Simulation summary

Within SCAN, Au2GeS3 (Imm2) is found to have a unit cell volume of 269.9 Å³ and a number of atoms in the cell of 12.

Within r²SCAN, RuAl2 (Pnma) is found to have a volume of the conventional unit cell of 166.2 Å³ and a number of formula units Z of 4.

Ag3H2F (I4/mmm) was studied in SevenNet-0 (machine-learned potential), where its volume of the conventional unit cell equals 153.5 Å³, its number of formula units Z equals 2 and its volume per atom equals 12.79 Å³.

ordered Si0.5Ge0.5BiSe3 (P31m) was studied in rVV10, where its cell volume V (10 atoms) equals 285.7 Å³ and its volume per atom equals 28.57 Å³.

Within PET-MAD-S 1.6 (machine-learned potential), BaSr3Si8 (P-3m1) is found to have a unit-cell volume of 288.2 Å³, a number of formula units Z of 1 and a volume per atom of 24.02 Å³.

Within PBEsol, Ge2CoZnS4 (P4/mmm) is found to have a unit cell volume (8 atoms) of 173.9 Å³.

MgCN2 (P42/mmc) was studied in PBE, where its cell volume equals 167.7 Å³ and its number of formula units Z equals 2.

Within PET-MAD-S 1.6 (machine-learned potential), RbNaTiF6 (F-43m) is found to have a unit cell volume (Z = 4) of 577.8 Å³.

Bi2InGaO6 (P-6m2) was studied in MACE-MPA-0 (machine-learned potential), where its unit-cell volume equals 147.3 Å³ and its number of formula units Z equals 1.

WCo2 (Immm) was studied in OFR2, where its cell volume (Z = 2) equals 71.37 Å³.

K2Fe4Cm2O11 (Cmmm) was studied in r²SCAN+U, where its unit-cell volume equals 460.9 Å³, its number of atoms in the cell equals 38 and its volume per atom equals 12.13 Å³.

SrAs (P-6m2) was studied in PBEsol, where its volume of the unit cell (4 atoms) equals 119.6 Å³ and its volume per atom equals 29.90 Å³.

Within optB88-vdW, sphalerite (ZnS) is found to have a unit-cell volume (Z = 4) of 162.4 Å³ and a volume per atom of 20.30 Å³.

InCoGaF6 (C2) was studied in r²SCAN, where its unit-cell volume equals 286.9 Å³, its number of atoms in the cell equals 18 and its volume per atom equals 15.94 Å³.

BaSiSe3 (C2/m) was studied in LAK, where its unit-cell volume (20 atoms) equals 605.3 Å³.

Within PET-MAD-S 1.6+D3(BJ) (machine-learned potential), In4AlAsSb4 (R3m) is found to have a unit-cell volume (hexagonal axes) of 958.9 Å³ and a number of formula units Z of 3.